| crystal | symmetry | functional | result |
|---|---|---|---|
| SnMoTe4 | Cm | r2SCAN+rVV10 | conventional cell volume (Z = 2) 343.5 Å³ |
| zinc-blende CdS | F-43m | PET-MAD-S 1.6+D3(BJ) (machine-learned potential) | volume of the unit cell 199.9 Å³; number of formula units Z 4; volume per atom 24.98 Å³ |